First-principles data

YMg$_{3}$Zn (space group P2$_{1}$/m)
functional: r²SCAN
per-atom electron population of the occupied Y(4d) states: 2.5
occupied Y 4d band centre relative to E$_{F}$: -1.24 eV
per-atom electron population of the occupied Zn(3d) states: 10
occupied Zn 3d band centre relative to E$_{F}$: -7.50 eV

RbHIF7 (space group P-1)
functional: r²SCAN
per-atom electron population of the occupied F(2p) states: 5.5
centre of gravity of the occupied F 2p states with respect to the top of the valence band: -2.73 eV

Tl3Cu2Br2Cl5 (space group I4/mmm)
functional: r2SCAN+U+rVV10
per-atom electron population of the occupied Tl(6s) states: 1.9
occupied Tl 6s band centre relative to E$_{F}$: -3.30 eV
per-atom electron population of the occupied Tl(6p) states: 0.8
per-atom electron population of the occupied Cu(3d) states: 9.5
occupied Cu 3d band centre relative to E$_{F}$: -3.31 eV
per-atom electron population of the occupied Br(4p) states: 5.4

Y$_{3}$Pd$_{2}$In$_{2}$ (space group Cmmm)
functional: r²SCAN
per-atom electron population of the occupied In(5p) states: 2.3
occupied In 5p band centre relative to E$_{F}$: -2.05 eV

Tl$_{3}$In(AsO$_{4}$)$_{2}$ (space group C2/m)
functional: r²SCAN
per-atom electron population of the occupied O(2p) states: 4.9
centre of gravity of the occupied O 2p states with respect to the top of the valence band: -2.63 eV

C20H14O10Zn (space group P-1)
functional: r2SCAN+rVV10
per-atom electron population of the occupied Zn(3d) states: 10
centre of gravity of the occupied Zn 3d states with respect to the top of the valence band: -3.75 eV
per-atom electron population of the occupied H(1s) states: 0.6
centre of gravity of the occupied H 1s states with respect to the top of the valence band: -5.83 eV
per-atom electron population of the occupied C(2p) states: 2.6
centre of gravity of the occupied C 2p states with respect to the top of the valence band: -4.96 eV

Pt$_{2}$RhTe$_{6}$ (space group C2/m)
functional: r2SCAN+rVV10
per-atom electron population of the occupied Pt(5d) states: 8.9
occupied Pt 5d band centre relative to E$_{F}$: -4.12 eV
per-atom electron population of the occupied Rh(4d) states: 8.3
occupied Rh 4d band centre relative to E$_{F}$: -2.62 eV
per-atom electron population of the occupied Te(5s) states: 1.9
occupied Te 5s band centre relative to E$_{F}$: -11.55 eV

TlPuS$_{2}$ (space group P6$_{3}$/mmc)
functional: r2SCAN+rVV10
per-atom electron population of the occupied Tl(6s) states: 1.9
centre of gravity of the occupied Tl 6s states with respect to the top of the valence band: -5.22 eV
per-atom electron population of the occupied Tl(6p) states: 0.9
per-atom electron population of the occupied Pu(6d) states: 2.0
per-atom electron population of the occupied Pu(5f) states: 5.3
centre of gravity of the occupied Pu 5f states with respect to the top of the valence band: -1.02 eV

CaLaPt$_{2}$Zn$_{4}$ (space group Amm2)
functional: r²SCAN
per-atom electron population of the occupied Zn(3d) states: 10
occupied Zn 3d band centre relative to E$_{F}$: -7.29 eV

BaMgPdGe$_{2}$ (space group I$\bar{4}$m2)
functional: r²SCAN
per-atom electron population of the occupied Ba(5p) states: 6.0
occupied Ba 5p band centre relative to E$_{F}$: -13.13 eV
per-atom electron population of the occupied Pd(4d) states: 9.4
occupied Pd 4d band centre relative to E$_{F}$: -2.74 eV
per-atom electron population of the occupied Ge(4s) states: 1.6
occupied Ge 4s band centre relative to E$_{F}$: -8.26 eV

YbGa$_{2}$H$_{2}$ (space group P$\bar{3}$m1)
functional: r²SCAN
per-atom electron population of the occupied Ga(4p) states: 2.2
occupied Ga 4p band centre relative to E$_{F}$: -3.87 eV
per-atom electron population of the occupied H(1s) states: 1.0
occupied H 1s band centre relative to E$_{F}$: -5.80 eV

Mg4In3Sn (space group Pmma)
functional: r²SCAN
per-atom electron population of the occupied In(5s) states: 1.5
occupied In 5s band centre relative to E$_{F}$: -5.37 eV
per-atom electron population of the occupied In(5p) states: 2.7
occupied In 5p band centre relative to E$_{F}$: -3.07 eV
per-atom electron population of the occupied Sn(5s) states: 1.7
occupied Sn 5s band centre relative to E$_{F}$: -7.15 eV

Ga$_{2}$SbSe$_{4}$ (space group P4/nnc)
functional: r2SCAN+rVV10
per-atom electron population of the occupied Ga(4s) states: 1.0
centre of gravity of the occupied Ga 4s states with respect to the top of the valence band: -7.00 eV
per-atom electron population of the occupied Ga(4p) states: 1.7
per-atom electron population of the occupied Sb(5s) states: 1.9
centre of gravity of the occupied Sb 5s states with respect to the top of the valence band: -7.95 eV
per-atom electron population of the occupied Sb(5p) states: 2.6

ordered Ba$_{0.5}$Sr$_{0.5}$SeO$_{3}$ (space group R$\bar{3}$)
functional: r²SCAN
per-atom electron population of the occupied Ba(5p) states: 6.0
centre of gravity of the occupied Ba 5p states with respect to the top of the valence band: -11.22 eV
per-atom electron population of the occupied Se(4p) states: 2.2
centre of gravity of the occupied Se 4p states with respect to the top of the valence band: -4.97 eV
per-atom electron population of the occupied O(2p) states: 5.0
centre of gravity of the occupied O 2p states with respect to the top of the valence band: -2.64 eV

Ca$_{5}$TiSn$_{4}$(BO$_{3}$)$_{10}$ (space group P$\bar{1}$)
functional: r²SCAN
per-atom electron population of the occupied Ti(3d) states: 1.9
centre of gravity of the occupied Ti 3d states with respect to the top of the valence band: -3.28 eV
per-atom electron population of the occupied Sn(5s) states: 0.6
centre of gravity of the occupied Sn 5s states with respect to the top of the valence band: -7.10 eV
per-atom electron population of the occupied Sn(5p) states: 0.9
centre of gravity of the occupied Sn 5p states with respect to the top of the valence band: -4.62 eV

C5H6ClN3O (space group Pnma)
functional: r2SCAN+rVV10
per-atom electron population of the occupied N(2p) states: 3.6
centre of gravity of the occupied N 2p states with respect to the top of the valence band: -2.91 eV
per-atom electron population of the occupied Cl(3p) states: 5.0
centre of gravity of the occupied Cl 3p states with respect to the top of the valence band: -2.22 eV